Simulation summary

At the PBE+D3(BJ) level, Al3GaTe2Se2 (P3m1) shows a mass per unit volume of 4.277 g/cm³, an avg. NN distance rNN of 2.528 angstrom, a lattice parameter along the a axis of 3.906 angstrom, a lattice parameter c of 16.57 angstrom, a mean nearest-neighbour (NN) distance of gallium for a coordination number of 4 of 2.595 angstrom and a mean nearest-neighbour (NN) distance of aluminum for a coordination number of 4 of 2.542 angstrom.

At the r²SCAN level, rhombohedral RuSi4 (R-3m, No. 166) shows a mass per unit volume of 4.43 g/cm³, a cohesive energy of the solid of 4.99 eV/atom and a total density of states (TDOS) at EF of 0.351 per eV per atom.

At the r2SCAN+rVV10 level, tetragonal LaRu2Si2 (I4/mmm, No. 139) shows a mass per unit volume of 7.46 g/cm³, a signed distance to the hull of all other phases (positive above) of -107 meV atom⁻¹, a cohesive energy of the solid of 6.39 eV/atom and a total density of states (TDOS) at EF of 0.38 per eV per atom.

According to PBE, B2 ScAg (Pm-3m) has a mass per unit volume of 6.25 g/cm³, a signed distance to the hull of all other phases (positive above) of -31 meV atom⁻¹, a cohesive energy of the solid of 3.61 eV/atom and a total density of states (TDOS) at EF of 0.77 per eV per atom.